Simulation summary

Formula & Space group & Theory & Result \\
\hline
tetragonal PdSe & P4_2/mbc & PBEsol & conventional cell volume 938.4 Å³; number of formula units Z 24 \\
orthorhombic FeTiB2O6 & Immm & r2SCAN+U & unit cell volume 198.4 Å³; number of formula units Z 2 \\
orthorhombic K2PtAs2 & Cmcm & r2SCAN & unit-cell volume (Z = 4) 604.6 Å³; volume per atom 30.23 Å³ \\
monoclinic NaNi4O5 & C2/m & r2SCAN & unit-cell volume (Z = 2) 184.0 Å³ \\
orthorhombic HfNbNi & Ima2 & SevenNet-0 (machine-learned potential) & volume of the unit cell 202.1 Å³; number of atoms in the cell 12; volume per atom 16.85 Å³ \\
hexagonal VPdS2 & P-6m2 & PBEsol & volume of the conventional unit cell (4 atoms) 60.77 Å³ \\
SrAlSi & P-6m2 & r2SCAN+rVV10 & unit cell volume (3 atoms) 74.04 Å³ \\
HfRuIBr5 & Cm & HSE06+D3 & volume of the conventional unit cell 510.8 Å³; number of formula units Z 2 \\
tetragonal Sn2PbP2 & P-4m2 & PBE & conventional cell volume 127.6 Å³; number of atoms in the cell 5 \\
monoclinic SnPbGeSiO8 & P2 & PBEsol & volume of the unit cell (12 atoms) 126.3 Å³ \\
triclinic La3AuS6 & P-1 & PET-OMat-S (machine-learned potential) & unit-cell volume (10 atoms) 261.7 Å³ \\
cubic LiIn3 & Pm-3m & r2SCAN & unit cell volume 91.81 Å³; number of formula units Z 1 \\
trigonal W2SSe3 & P3m1 & optB86b-vdW & conventional cell volume (6 atoms) 119.3 Å³; volume per atom 19.89 Å³ \\
orthorhombic Ba3PSb & Pmm2 & PET-OMAD-S (machine-learned potential) & conventional cell volume (Z = 1) 230.9 Å³ \\
monoclinic AgSnBr3 & P2_1/m & r2SCAN+rVV10 & unit cell volume (10 atoms) 289.5 Å³ \\
rhombohedral SrZrO3 & R3c & PET-OMAD-S (machine-learned potential) & cell volume V (hexagonal axes) 411.9 Å³; number of atoms in the cell 30 \\